Calculated properties

formula & symmetry & system & theory & E(+1/0) - E_VBM [eV] & E_CBM - E(+1/0) [eV] \\
\hline
RbNaS & P4/nmm & sodium interstitial & HSE06 & 3.39 & 0.08 \\